Calculated properties

When LaYRh2B2N2 (P4mm) is calculated with r2SCAN, the stiffness matrix element C11 is 252 GPa, the stiffness matrix element C12 is 137 GPa, the stiffness matrix element C13 is 150 GPa, the stiffness matrix element C33 is 317 GPa, the stiffness matrix element C44 is 79.3 GPa and the stiffness matrix element C66 is 117 GPa.
When Hf2Pt2AlSb (I-42d) is calculated with r2SCAN, the stiffness matrix element C11 is 231 GPa, the stiffness matrix element C12 is 114 GPa, the stiffness matrix element C13 is 112 GPa, the stiffness matrix element C33 is 228 GPa, the stiffness matrix element C44 is 80.9 GPa and the stiffness matrix element C66 is 80.1 GPa.
When Ge(PO4)F (Pnma) is calculated with r2SCAN, the stiffness matrix element C11 is 237 GPa, the stiffness matrix element C12 is 45.8 GPa, the stiffness matrix element C13 is 38.2 GPa, the stiffness matrix element C22 is 385 GPa, the stiffness matrix element C23 is 61.1 GPa and the stiffness matrix element C33 is 105 GPa.
We ran r2SCAN on CaSc2Zn6 (P6/mmm) and found that its stiffness matrix element C11 is 166 GPa, its stiffness matrix element C12 is 42.9 GPa, its stiffness matrix element C13 is 39.5 GPa, its stiffness matrix element C33 is 89.6 GPa and its stiffness matrix element C44 is 36.5 GPa.
We ran r2SCAN on CaPd6In (P-6m2) and found that its stiffness matrix element C11 is 170 GPa, its stiffness matrix element C12 is 118 GPa, its stiffness matrix element C13 is 97.3 GPa, its stiffness matrix element C33 is 218 GPa and its stiffness matrix element C44 is 30.5 GPa.
We ran r2SCAN on Ca2HgO2Cl2 (C2/m) and found that its stiffness matrix element C11 is 123 GPa, its stiffness matrix element C12 is 25.5 GPa, its stiffness matrix element C13 is 35.6 GPa, its stiffness matrix element C22 is 82.2 GPa, its stiffness matrix element C23 is 32.5 GPa and its stiffness matrix element C33 is 76.6 GPa.
When Sr2AuAl (P21/m) is calculated with r2SCAN, the stiffness matrix element C44 is 9.8 GPa, the stiffness matrix element C55 is 15.9 GPa, the stiffness matrix element C66 is 10.9 GPa, the stiffness matrix element C15 is 3.5 GPa, the stiffness matrix element C25 is -2.1 GPa and the stiffness matrix element C35 is -5.7 GPa.
We ran r2SCAN on MgInGaO4 (R3m) and found that its stiffness matrix element C11 is 258 GPa, its stiffness matrix element C12 is 141 GPa, its stiffness matrix element C13 is 117 GPa, its stiffness matrix element C33 is 253 GPa, its stiffness matrix element C44 is 75.0 GPa and its stiffness matrix element C14 is -10.9 GPa.
We ran r2SCAN on Ca2PtCu (P21/m) and found that its stiffness matrix element C46 is -0.3 GPa.
When VCoRuPt (Pmmm) is calculated with r2SCAN, the stiffness matrix element C44 is 188 GPa, the stiffness matrix element C55 is 178 GPa and the stiffness matrix element C66 is 171 GPa.
We ran r2SCAN+rVV10 on SiTe2 (Ibam) and found that its stiffness matrix element C11 is 17.6 GPa, its stiffness matrix element C12 is 9.9 GPa, its stiffness matrix element C13 is -1.2 GPa, its stiffness matrix element C22 is 16.4 GPa, its stiffness matrix element C23 is 5.5 GPa and its stiffness matrix element C33 is 71.6 GPa.
We ran r2SCAN on NiTa3S6 (P6322) and found that its stiffness matrix element C11 is 235 GPa, its stiffness matrix element C12 is 66.1 GPa, its stiffness matrix element C13 is 35.0 GPa, its stiffness matrix element C33 is 135 GPa and its stiffness matrix element C44 is 52.5 GPa.
When YScTe (P4/nmm) is calculated with r2SCAN+rVV10, the stiffness matrix element C11 is 112 GPa, the stiffness matrix element C12 is 67.7 GPa, the stiffness matrix element C13 is 41.7 GPa, the stiffness matrix element C33 is 132 GPa, the stiffness matrix element C44 is 47.2 GPa and the stiffness matrix element C66 is 80.3 GPa.
When C14H14CoN8O2 (P21/c) is calculated with r2SCAN+rVV10, the stiffness matrix element C46 is -7.7 GPa.
When C10H8Cl3N3OS (P-1) is calculated with r2SCAN+rVV10, the stiffness matrix element C11 is 21.5 GPa, the stiffness matrix element C12 is 9.5 GPa, the stiffness matrix element C13 is 12.1 GPa, the stiffness matrix element C22 is 15.3 GPa, the stiffness matrix element C23 is 6.5 GPa and the stiffness matrix element C33 is 36.5 GPa.
We ran r2SCAN on LaNiBi (F-43m) and found that its stiffness matrix element C11 is 173 GPa, its stiffness matrix element C12 is 28.6 GPa and its stiffness matrix element C44 is 26.6 GPa.
When HfZrTiIr (Imm2) is calculated with r2SCAN, the stiffness matrix element C11 is 175 GPa, the stiffness matrix element C12 is 108 GPa, the stiffness matrix element C13 is 113 GPa, the stiffness matrix element C22 is 245 GPa, the stiffness matrix element C23 is 102 GPa and the stiffness matrix element C33 is 218 GPa.
When BaAgAuGe2 (I-4m2) is calculated with r2SCAN, the stiffness matrix element C11 is 117 GPa, the stiffness matrix element C12 is 33.7 GPa, the stiffness matrix element C13 is 52.9 GPa, the stiffness matrix element C33 is 109 GPa, the stiffness matrix element C44 is 43.1 GPa and the stiffness matrix element C66 is 25.3 GPa.
We ran r2SCAN on CaY3Mg6 (P21/m) and found that its stiffness matrix element C11 is 79.9 GPa, its stiffness matrix element C12 is 21.9 GPa, its stiffness matrix element C13 is 14.5 GPa, its stiffness matrix element C22 is 82.9 GPa, its stiffness matrix element C23 is 10.5 GPa and its stiffness matrix element C33 is 90.3 GPa.
When γ-CaP2O6 is calculated with r2SCAN, the stiffness matrix element C46 is -0.5 GPa.
When α-Sr3(PO4)2 (R-3m) is calculated with r2SCAN, the stiffness matrix element C11 is 159 GPa, the stiffness matrix element C12 is 65.9 GPa, the stiffness matrix element C13 is 55.0 GPa, the stiffness matrix element C33 is 201 GPa, the stiffness matrix element C44 is 47.2 GPa and the stiffness matrix element C14 is -10.7 GPa.
When CrFeB (Fmmm) is calculated with r2SCAN, the stiffness matrix element C44 is 152 GPa, the stiffness matrix element C55 is 202 GPa and the stiffness matrix element C66 is 181 GPa.
When CuInS2 (Pna21) is calculated with r2SCAN, the stiffness matrix element C44 is 23.6 GPa, the stiffness matrix element C55 is 21.6 GPa and the stiffness matrix element C66 is 26.8 GPa.
We ran r2SCAN+U on KNiAsO4 (R-3) and found that its stiffness matrix element C11 is 136 GPa, its stiffness matrix element C12 is 53.3 GPa, its stiffness matrix element C13 is 33.1 GPa, its stiffness matrix element C33 is 117 GPa, its stiffness matrix element C44 is 19.1 GPa and its stiffness matrix element C14 is 2.1 GPa.